At the r²SCAN level, ZnAg2O2 in No. 96 shows an ab-plane hole mass of 3.2 m_0 and a hole effective mass along c of 0.60 m_0.

According to r²SCAN, hcp Fe in No. 194 has a 3d-projected local density of states at the Fermi level per eV per iron atom of 0.87.

At the r²SCAN level, TaCaSr2O6 in No. 12 shows a V_zz(Sr) of -4.59 ×10²¹ V/m², a Sr-site field-gradient asymmetry parameter of 0.46, an unsigned quadrupole coupling constant (QCC) of Sr of 33.8 MHz, a max. NQR freq. (Sr) of 5.54 MHz, a V_zz(Ca) of -1.37 ×10²¹ V/m² and a Ca-site field-gradient asymmetry parameter of 0.46.

At the r²SCAN level, Zr2MoGa in P4/mmm shows an average partial charge on zirconium by Bader partitioning of 1.16 e, an average partial charge on molybdenum by Bader partitioning of -1.16 e and an average partial charge on gallium by Bader partitioning of -1.15 e.

According to mBEEF, VCsOBr2Cl2 in No. 5 (remark: doubtful) has an effective mass of electrons of 6.11 m_0.

According to PBEsol, NbTi2ScC4 in No. 74 has a DOS within ~0.4 eV of E_F of 0.179 states/eV per atom and a highest Γ-point phonon frequency of the simulation cell of 764.3 cm⁻¹.

According to r²SCAN, the (10-1) surface of FeRuO4 in P21/c (ending in 2 O over FeRu) has a theoretical electronic band gap of the surface of 0.32 eV.

According to PBEsol, ZnBe2Se3 in No. 9 (+3.6% (001) biaxial strain) (remark: without LO-TO splitting) has an ω_max(Γ) of 513 cm⁻¹.